Q: What does HSE06 with spin–orbit coupling give for positive charge carriers (holes) in Al₃ScC₃ (#194)?
A: The Seebeck coefficient at 900 K (doping 1e+18 per cm³) is 220 μV/K, the Seebeck coefficient at 900 K (doping 1e+19 per cm³) is 352 μV/K and the Seebeck coefficient at 900 K (doping 1e+20 per cm³) is 175 μV/K.

Task: estimate the r2SCAN+rVV10 result for ZnLaAsSe (#166).
Answer: rms displacement along one axis at 0 K (La) 0.039 Å, rms displacement along one axis at 0 K (Zn) 0.050 Å, rms displacement along one axis at 0 K (As) 0.042 Å and rms displacement along one axis at 0 K (Se) 0.046 Å

Q: What does MEAM (force field) give for Ni₄Fe (#87)?
A: The volume is 11.2 Å³/atom.

Q: What does r2SCAN+rVV10 and r2SCAN give for C₆H₄Cu₂N₂S₂ (#40)?
A: The strongest Raman line is 2137 cm-1, the strongest Raman line percent of area is 20, the strongest Raman line efficiency is 1100 ×10⁻⁹ per cm per sr, the total Raman efficiency is 5600 ×10⁻⁹ per cm per sr and the mean electronic permittivity is 4.42.

Task: estimate the HSE result for Ag3TeS3I (R3m).
Answer: calculated band gap 1.87 eV

Q: What does r²SCAN give for the 121Sb Mössbauer parameters of Mn₇SbP₁₂O₄₈ (#1)?
A: The isomer shift against InSb (Sb) is 10.27 mm/s, the quadrupole coupling (Sb) is -1.29 mm/s, the field gradient Vzz (Sb) is 2.94 ×10²¹ V/m² and the field gradient's asymmetry (Sb) is 0.12.

Task: estimate the r²SCAN result for Hf₂ScB₆ (#191).
Answer: permittivity at 633 nm (ε1) 8.6 and permittivity at 633 nm (ε2) 14

Task: estimate the r²SCAN result for Ga₂In₂Mg₃ (#12).
Answer: states at the Fermi level per eV per atom of its element (In 5s) 0.12, states at the Fermi level per eV per atom of its element (In 5p) 0.33, states at the Fermi level per eV per atom of its element (Ga 4s) 0.10 and states at the Fermi level per eV per atom of its element (Ga 4p) 0.40

Task: estimate the r²SCAN result for GaRh₂SrSi (#129).
Answer: width of hyperbolic range 0.00 eV and mean interband ε2 from 800 to 2500 nm 40

Q: What does r²SCAN give for Ta2NiPd9 (P4/mmm)?
A: The field gradient Vzz (Ta) is -2.10 ×10²¹ V/m², the field gradient's asymmetry (Ta) is 0.03, the quadrupole coupling size (Ta) is 161 MHz, the highest NQR line (Ta) is 34.5 MHz, the field gradient Vzz (Ni) is -8.58 ×10²¹ V/m² and the field gradient's asymmetry (Ni) is 0.02.

Task: estimate the r2SCAN shifted to the HSE06 gap result for TaLi₄N₃ (#73).
Answer: onset of direct absorption at 1 per μm 4.20 eV, calculated onset above band gap 0.39 eV, onset of direct absorption at 10 per μm 4.65 eV, direct absorption at 589 nm 0.00 per μm and efficiency of an ideal solar cell 0.5 μm thick by direct absorption 0.0 %

Task: estimate the r2SCAN+U result for CoCd₂SrF₈ (#10).
Answer: energy above hull 50 meV/atom and density 5.53 g/cm³

Task: estimate the r²SCAN result for HfTa2B4 (Immm).
Answer: states at the Fermi level 0.13 per eV per atom

Q: What does HSE give for Ni₂PbTl₃F₉ (#164)?
A: The calculated band gap is 4.82 eV.

Q: What does r²SCAN give for SrCuS₂O₈ (#2) (temperature: 300 K)?
A: The frequency below which heat is carried (50%) is 62 cm-1 and the frequency below which heat is carried (90%) is 204 cm-1.

Q: What does r²SCAN give for BaInSn3 (Cmcm)?
A: The elastic constant (C44) is 17.0 GPa, the elastic constant (C55) is 10.7 GPa and the elastic constant (C66) is 13.0 GPa.

Task: estimate the r²SCAN result for Na2ZrSeS2 (C2/m).
Answer: mean Bader basin volume (Na) 9.2 Å³, mean Bader basin volume (Zr) 12.9 Å³, mean Bader basin volume (Se) 36.4 Å³ and mean Bader basin volume (S) 32.5 Å³

Task: estimate the LDA result for VIrCo (P63/mmc) (remark: doubtful: it includes the strain energy of another functional's geometry).
Answer: energy of formation -0.41 eV/atom

Q: What does r²SCAN give for the (001) surface of V3WCr (C2/m) (11.7 Å film)?
A: The surface energy is 3.11 J/m2.

Q: What does r²SCAN give for Ga₇PdSr₂ (#115)?
A: The calculated band gap is 0.00 eV.

Task: estimate the MS1 result for Ca2OS (R-3m).
Answer: volume 18.6 Å³/atom

Q: What does r²SCAN give for PbLi₂Cs₃F₉ (#164)?
A: The r2SCAN gap without the coupling is 3.20 eV.

Task: estimate the r2SCAN+rVV10 result for AlGa₂AsTe₃ (#8).
Answer: distance to the next valence band 0.66 eV

Q: What does r2SCAN+rVV10 give for BiAgSrS₃ (#11)?
A: The elastic constant (C11) is 64.4 GPa, the elastic constant (C12) is 36.0 GPa, the elastic constant (C13) is 36.9 GPa, the elastic constant (C22) is 109 GPa, the elastic constant (C23) is 34.4 GPa and the elastic constant (C33) is 99.9 GPa.